Simulation summary

- tetragonal Zn₅La₂Si₃ in P4mm: r2SCAN volume per atom 18.6 Å³/atom
- orthorhombic AlZn₂PdRh₂Zr₃ in Amm2: r2SCAN nearest-neighbour bond length d(Pd–Al) 2.50 Å, nearest-neighbour bond length d(Pd–Zn) 2.58 Å, nearest-neighbour bond length d(Rh–Al) 2.66 Å, nearest-neighbour bond length d(Zr–Rh) 2.76 Å
- SrAcGaS4 in P21/m: r2SCAN+rVV10 electron band mass 0.61 m₀
- monoclinic FeSCl₇ in P2₁/c: r2SCAN+U+rVV10 nearest-neighbour bond length d(S–Cl) 2.01 Å, nearest-neighbour bond length d(Fe–Cl) 2.20 Å
- monoclinic calcium tellurite in P2₁: r2SCAN largest electro-optic tensor element r_ij 2.55 pm/V, (n³r)_max 15.7 pm/V, max. EO figure of merit n³r/ε_r (ε_r parallel to the field) 1.55 pm/V
- thortveitite-type scandium pyrogermanate in C2/m: HSE06 volume per atom 12.5 Å³/atom
- Rb3AuPb4 in Pmmn: r2SCAN elastic modulus c44 5.1 GPa, elastic modulus c55 5.2 GPa, elastic modulus c66 5.5 GPa
- tetragonal Co₂FeV in P4/mmm: r2SCAN PDOS(E_F) of vanadium 3d orbitals per eV per atom of V 0.49, PDOS(E_F) of iron 3d orbitals per eV per atom of Fe 0.38, PDOS(E_F) of cobalt 3d orbitals per eV per atom of Co 0.99
- fluorite calcium fluoride, complex formed by oxygen at the fluorine position and a vacancy on the fluorine sublattice (O_F–V_F): r2SCAN E_b for O_F (q = 0) + V_F (q = +1) → (O_F–V_F) (q = +1) (energy cost of separating the pair) 0.17 eV, E_b for O_F (q = -1) + V_F (q = +1) → (O_F–V_F) (q = 0) (energy cost of separating the pair) 0.68 eV, E_b for O_F (q = -1) + V_F (q = 0) → (O_F–V_F) (q = -1) (energy cost of separating the pair) 0.06 eV, E_b for O_F (q = -1) + V_F (q = -1) → (O_F–V_F) (q = -2) (energy cost of separating the pair) -0.58 eV
- (101)-oriented monoclinic Ag₂Ge₂Sb₂Se₅S surface in P2₁: r2SCAN E_vac − E_VBM 5.56 eV
- Sr2Ir2Al7Cd in P2/m: HSE06 formation energy per atom -0.55 eV atom⁻¹
- glassy Zr₁₆.₆₇Si₁₆.₆₇O₆₆.₆₇, vanadium at the zirconium position, ⟨…⟩ over sites: HSE06 (remark: this method missed its lab check; a learned potential made the glass) vertical CTL (-1 → 0) vs. VBM 1.75 eV, E_c − E_vert(-1→0) 3.81 eV, vertical CTL (-2 → -1) vs. VBM 3.64 eV, E_c − E_vert(-2→-1) 1.93 eV